DFT results

[r²SCAN+rVV10] Cs3LaNp2Te6 [C2/m]: effective hole mass parallel to b = 2.9 m_0, effective mass of holes at 4° to the a-axis = 6.8 m_0, effective mass of holes at 4° to the ab-plane normal = 16 m_0
[r²SCAN+U+rVV10] Rb2WI2Cl4 [I4/mmm]: in-plane (ab) electron effective mass = 1.8 m_0
[r²SCAN] LaCuZn [Pmma]: La 5d partial density of states at the Fermi level per eV per La atom = 1.28, La 4f partial density of states at the Fermi level per eV per La atom = 0.14, Cu 3d partial density of states at the Fermi level per eV per Cu atom = 0.073, Zn 3d partial density of states at the Fermi level per eV per Zn atom = 0.009
[r²SCAN] La3InSi [Fmm2]: saturation magnetisation μ_0M_s = 0.059 T, spin polarization P at the Fermi energy = 28 %